First-principles data

| Compound | Space group | System | Functional | Remark | Static dielectric constant ε<sub>0</sub> | experiment |
|---|---|---|---|---|---|---|
| TiPo3O8 | Ia-3 | - | HSEsol | - | 50 | - |
| K3 O8 P2 Sc1 | P-3 | - | DFT-r2SCAN | - | 10 | - |
| In1 Se1 | C2/m | - | r²SCAN and r²SCAN+rVV10 | - | 13 | In1 Se1 (phase not stated): static permittivity 10.6 |
| F6 Pb1 Sr1 | R-3 | shear strain of +2.25% between the [1-100] and [11-20] directions | DFT-PBEsol | doubtful: the cells may differ in a second way, such as a distortion that only some of them made, so their differences needn't come from the stated change | 5 | - |